First-principles data

1. EuBeSi (P63/mmc): r2SCAN calculated density 5.33 g/cm3, energy of cohesion 4.01 eV per atom, density of states at the Fermi level 0.84 per eV per atom
2. potassium difluoroiodate (P-4): r2SCAN calculated density 3.65 g/cm3, energy of cohesion 3.13 eV per atom
3. ordered GeTe0.5Se0.5 (Pmc21), ultrathin sheet, 2-layer-thick film: LDA (remark: doubtful: the cells may differ in a second way, such as a distortion that only some of them made, so their differences needn't come from the stated change) harmonic mean of the directional hole effective masses 0.197 m0
4. CrB-type nickel monoboride, -2.4% (100) biaxial strain: WC density of states within about 0.2 eV of the Fermi energy 0.297 states/eV per atom, average band velocity magnitude at EF 4.338 10⁵ m/s
5. TaV2 Laves phase (Fd-3m), under 6 GPa pressure: PBE density of states within about 0.2 eV of the Fermi energy 1.324 states/eV per atom
6. W3Mo2 (I4/mmm): SevenNet-0 (machine-learned potential) mean atomic volume 16.1 Å³/atom
7. wurtzite cadmium selenide (P63mc), under uniaxial strain of -1.5% in the [11-20] direction: LDA softest optical mode frequency at q = 0 (negative if unstable) 30.86 cm⁻¹
8. ordered W0.5Mo0.5Te2, ultrathin sheet, in-plane strain: +1.2%, biaxial: revTPSS ionisation energy 4.90 eV
9. KCr3O8 (C2/m): r²SCAN+rVV10 K0 38 GPa
10. diamond (carbon): PBE+D2 conduction-band effective mass 0.40 m0 [experiment: electron mass = 0.386 m_e (diamond, single crystal, conductivity, time-resolved cyclotron resonance)]
11. KSr2Ta3O10 (Amm2): a calculation of effective masses (r²SCAN on HSE06's structure, without spin-orbit coupling) direction-averaged hole mass 3.32 m0, electron DOS mass 0.88 m0, lightest principal electron mass 0.30 m0, CB to CB+1 separation ΔE at the CBM k-point 0.54 eV, m*_DOS,h 8.72 m0, lowest hole effective mass in any crystal direction 1.91 m0
12. lithium niobite (P63/mmc), +1.5% (0001) biaxial strain: HSE06@PBE theoretical band gap Eg 2.33 eV
13. LuBi(BO3)2 (P21): r2SCAN theoretical min. direct gap 4.44 eV
14. manganotapiolite (manganese tantalate), double counting: following, kelvin: 600: PBEsol+DMFT at 600 K proportion of states on the magnetic ions at the poorer edge of the DMFT band gap, defined as 0 if the gap is absent or set by a broad band 0.0 %
15. HP3-silicon disulfide: r²SCAN+rVV10 electron DOS mass 0.50 m0, lightest principal electron mass 0.38 m0, maximum directional electron effective mass 0.58 m0, CB to CB+1 separation ΔE at the CBM k-point 1.27 eV, m*_DOS,h 3.08 m0, lowest hole effective mass in any crystal direction 1.28 m0
16. RbMnCl4 (P4/mmm): r²SCAN+U ΔEf -1.54 eV per atom
17. RbWBr6 (C2/c): r²SCAN+U+rVV10 calculated density 5.04 g/cm3, formation energy with respect to competing phases 2 meV/atom
18. hexagonal Na3Sb (P63/mmc): r2SCAN theoretical band gap Eg 0.99 eV [experiment: band gap = 1.1 eV (hexagonal, n-type photocathode)]
19. B2 BePd (Pm-3m): PBE density of states within about 0.2 eV of the Fermi energy 0.417 states/eV per atom, average band velocity magnitude at EF 6.013 10⁵ m/s
20. PuZn2 (Fd-3m): r2SCAN net magnetic moment μ 0.00 μB per atom
21. PtGeTe3 (R3m): optB86b-vdW mean atomic volume 26.1 Å³/atom
22. CuAu-ordered GaP0.5As0.5, -3% (001) biaxial strain, out-of-plane dimension fixed: GFN1-xTB (tight binding) strain energy per atom 19.89 meV/atom, average in-plane stress (tensile positive) -4.927 GPa
23. Co2FeTiS4 (Cm): r2SCAN net magnetic moment μ 0.00 μB per atom
24. WMoO6 (Amm2): vdW-DF-cx ΔEf -2.22 eV per atom